We ran GGA-PBEsol on Al3PAsSb [Imm2] and found that its lowest zone-centre optic mode frequency (negative when imaginary) is 68.60 cm-1.
When AlWCO [P3m1] is calculated with GGA-PBEsol, the lowest zone-centre optic mode frequency (negative when imaginary) is 112.6 cm-1.